DFT results

| formula | space group | method | result |
|---|---|---|---|
| MgHgSe₂ | No. 31 | r2SCAN+rVV10 | average phonon frequency of the Mg atoms 247 cm⁻¹; average phonon frequency of the Hg atoms 58 cm⁻¹; average phonon frequency of the Se atoms 141 cm⁻¹ |
| CaFe₂P₂ | No. 139 | r2SCAN meta-GGA | average phonon frequency 231 cm⁻¹; Debye temperature from the mean phonon frequency 444 K; largest gap in the phonon spectrum 0 cm⁻¹; zero-point vibrational energy (ZPVE) 43.0 meV/atom; specific heat capacity at constant volume cV (T = 298 K) 0.519 J g⁻¹ K⁻¹ |
| SrGaSbO5 | C2/c | r2SCAN meta-GGA | average phonon frequency of the Sr atoms 140 cm⁻¹; average phonon frequency of the Ga atoms 254 cm⁻¹; average phonon frequency of the Sb atoms 247 cm⁻¹; average phonon frequency of the O atoms 456 cm⁻¹ |
| NaCo(SO4)F·2H2O | P21/m | r2SCAN+U | average phonon frequency of the Na atoms 163 cm⁻¹; average phonon frequency of the Co atoms 210 cm⁻¹; average phonon frequency of the H atoms 1709 cm⁻¹; average phonon frequency of the S atoms 674 cm⁻¹; average phonon frequency of the O atoms 474 cm⁻¹; average phonon frequency of the F atoms 284 cm⁻¹ |
| Cr₃Ga | No. 223 | r2SCAN meta-GGA | average phonon frequency of the Cr atoms 188 cm⁻¹; average phonon frequency of the Ga atoms 174 cm⁻¹ |
| Eu₄As₂O | No. 139 | r2SCAN+rVV10 | average phonon frequency 126 cm⁻¹; Debye temperature from the mean phonon frequency 242 K; largest gap in the phonon spectrum 173 cm⁻¹; zero-point vibrational energy (ZPVE) 23.5 meV/atom; specific heat capacity at constant volume cV (T = 298 K) 0.216 J g⁻¹ K⁻¹ |
| CaV3O7 | Pnma | r2SCAN+U | average phonon frequency of the Ca atoms 212 cm⁻¹; average phonon frequency of the V atoms 364 cm⁻¹; average phonon frequency of the O atoms 445 cm⁻¹ |
| CaZrSi2O7 | C2 | r2SCAN meta-GGA | average phonon frequency of the Ca atoms 215 cm⁻¹; average phonon frequency of the Zr atoms 233 cm⁻¹; average phonon frequency of the Si atoms 589 cm⁻¹; average phonon frequency of the O atoms 492 cm⁻¹ |
| MnFeSbO6 | P42nm | r2SCAN+U | average phonon frequency of the Mn atoms 336 cm⁻¹; average phonon frequency of the Fe atoms 254 cm⁻¹; average phonon frequency of the Sb atoms 234 cm⁻¹; average phonon frequency of the O atoms 474 cm⁻¹ |
| BiZrO4 | P-1 | r2SCAN meta-GGA | average phonon frequency of the Bi atoms 128 cm⁻¹; average phonon frequency of the Zr atoms 212 cm⁻¹; average phonon frequency of the O atoms 398 cm⁻¹ |
| Ag₄P₂S₇ | No. 15 | r2SCAN meta-GGA | average phonon frequency of the Ag atoms 64 cm⁻¹; average phonon frequency of the P atoms 388 cm⁻¹; average phonon frequency of the S atoms 246 cm⁻¹ |
| ZrNi₄P₂ | No. 136 | r2SCAN meta-GGA | average phonon frequency of the Zr atoms 158 cm⁻¹; average phonon frequency of the Ni atoms 201 cm⁻¹; average phonon frequency of the P atoms 326 cm⁻¹ |
| Bi₆MnTe₁₀ | No. 166 | r2SCAN+rVV10 | average phonon frequency 85 cm⁻¹; Debye temperature from the mean phonon frequency 162 K; largest gap in the phonon spectrum 0 cm⁻¹; zero-point vibrational energy (ZPVE) 15.7 meV/atom; specific heat capacity at constant volume cV (T = 298 K) 0.161 J g⁻¹ K⁻¹ |
| NiInCr4Se8 | F-43m | r2SCAN meta-GGA | average phonon frequency 173 cm⁻¹; Debye temperature from the mean phonon frequency 333 K; largest gap in the phonon spectrum 0 cm⁻¹; zero-point vibrational energy (ZPVE) 32.3 meV/atom; specific heat capacity at constant volume cV (T = 298 K) 0.323 J g⁻¹ K⁻¹ |
| Gd₃NbO₇ | No. 62 | r2SCAN meta-GGA | average phonon frequency of the Gd atoms 131 cm⁻¹; average phonon frequency of the Nb atoms 257 cm⁻¹; average phonon frequency of the O atoms 401 cm⁻¹ |
| Sr₃Cu₂Zn₂As₄ | No. 164 | r2SCAN meta-GGA | average phonon frequency of the Sr atoms 116 cm⁻¹; average phonon frequency of the Cu atoms 136 cm⁻¹; average phonon frequency of the Zn atoms 128 cm⁻¹; average phonon frequency of the As atoms 153 cm⁻¹ |
| NaCrSe₂ | No. 166 | r2SCAN meta-GGA | average phonon frequency of the Na atoms 153 cm⁻¹; average phonon frequency of the Cr atoms 217 cm⁻¹; average phonon frequency of the Se atoms 147 cm⁻¹ |
| CaFeF₄ | No. 15 | r2SCAN+U | average phonon frequency of the Ca atoms 231 cm⁻¹; average phonon frequency of the Fe atoms 202 cm⁻¹; average phonon frequency of the F atoms 273 cm⁻¹ |
| Ag₂PdCr₂S₆ | No. 12 | r2SCAN meta-GGA | average phonon frequency of the Ag atoms 79 cm⁻¹; average phonon frequency of the Pd atoms 195 cm⁻¹; average phonon frequency of the Cr atoms 232 cm⁻¹; average phonon frequency of the S atoms 276 cm⁻¹ |
| Rb₃ZnH₅ | No. 140 | r2SCAN meta-GGA | average phonon frequency of the Rb atoms 67 cm⁻¹; average phonon frequency of the Zn atoms 123 cm⁻¹; average phonon frequency of the H atoms 809 cm⁻¹ |
| M-YTaO₄ | - | r2SCAN meta-GGA | average phonon frequency of the Y atoms 189 cm⁻¹; average phonon frequency of the Ta atoms 184 cm⁻¹; average phonon frequency of the O atoms 458 cm⁻¹ |
| Ba₆Re₂ON₆ | No. 148 | r2SCAN meta-GGA | average phonon frequency of the Ba atoms 87 cm⁻¹; average phonon frequency of the Re atoms 144 cm⁻¹; average phonon frequency of the O atoms 237 cm⁻¹; average phonon frequency of the N atoms 382 cm⁻¹ |
| Rb₂LiCrI₆ | No. 12 | r2SCAN+U+rVV10 | average phonon frequency of the Rb atoms 51 cm⁻¹; average phonon frequency of the Li atoms 217 cm⁻¹; average phonon frequency of the Cr atoms 199 cm⁻¹; average phonon frequency of the I atoms 72 cm⁻¹ |
| TlDySe₂ | No. 166 | r2SCAN+rVV10 | average phonon frequency of the Tl atoms 44 cm⁻¹; average phonon frequency of the Dy atoms 102 cm⁻¹; average phonon frequency of the Se atoms 131 cm⁻¹ |
| CuInZrSe₃ | No. 63 | r2SCAN meta-GGA | average phonon frequency of the Cu atoms 126 cm⁻¹; average phonon frequency of the In atoms 42 cm⁻¹; average phonon frequency of the Zr atoms 136 cm⁻¹; average phonon frequency of the Se atoms 141 cm⁻¹ |
| PtCrSnO6 | P42nm | r2SCAN meta-GGA | average phonon frequency 404 cm⁻¹; Debye temperature from the mean phonon frequency 774 K; largest gap in the phonon spectrum 46 cm⁻¹; zero-point vibrational energy (ZPVE) 75.1 meV/atom; specific heat capacity at constant volume cV (T = 298 K) 0.350 J g⁻¹ K⁻¹ |
| stannite CuZn₂GaSe₄ | - | r2SCAN meta-GGA | average phonon frequency of the Cu atoms 119 cm⁻¹; average phonon frequency of the Zn atoms 146 cm⁻¹; average phonon frequency of the Ga atoms 176 cm⁻¹; average phonon frequency of the Se atoms 163 cm⁻¹ |
| GeSi₇ | No. 215 | r2SCAN meta-GGA | average phonon frequency of the Ge atoms 192 cm⁻¹; average phonon frequency of the Si atoms 337 cm⁻¹ |
| Fe₄Al₃Si | No. 123 | r2SCAN meta-GGA | average phonon frequency of the Fe atoms 224 cm⁻¹; average phonon frequency of the Al atoms 311 cm⁻¹; average phonon frequency of the Si atoms 339 cm⁻¹ |
| Li₆CoCl₈ Suzuki phase | - | r2SCAN+U | average phonon frequency of the Li atoms 237 cm⁻¹; average phonon frequency of the Co atoms 158 cm⁻¹; average phonon frequency of the Cl atoms 159 cm⁻¹ |
| NaYRuH₆ | No. 216 | r2SCAN meta-GGA | average phonon frequency of the Na atoms 199 cm⁻¹; average phonon frequency of the Y atoms 150 cm⁻¹; average phonon frequency of the Ru atoms 196 cm⁻¹; average phonon frequency of the H atoms 1091 cm⁻¹ |
| Cs₂Pb(NO₃)₂Cl₂ | No. 141 | r2SCAN meta-GGA | average phonon frequency of the Cs atoms 49 cm⁻¹; average phonon frequency of the Pb atoms 69 cm⁻¹; average phonon frequency of the N atoms 927 cm⁻¹; average phonon frequency of the Cl atoms 118 cm⁻¹; average phonon frequency of the O atoms 450 cm⁻¹ |